{"compound": "Al₂Sr₃N₄", "space_group": "#52", "method": "DFT-r2SCAN", "stiffness coefficient c44 [GPa]": 33.6, "stiffness coefficient c55 [GPa]": 48.6, "stiffness coefficient c66 [GPa]": 41.0}